L12 zirconium trialuminide, (1 1 1) facet by DFT-r2SCAN -> vacuum work function 4.39 eV; vs lab value: ZrAl3 (phase not stated): work function 3.31 eV (1400 K, approximate)